Calculated properties

compound	symmetry	system	theory	lattice thermal conductivity along the a axis [W m⁻¹ K⁻¹]	κL along b [W m⁻¹ K⁻¹]	lattice thermal conductivity κl in the c direction [W m⁻¹ K⁻¹]
Mg2GaVO6	R3	temperature: 300 K	DFT-r2SCAN	3.9	3.9	4.0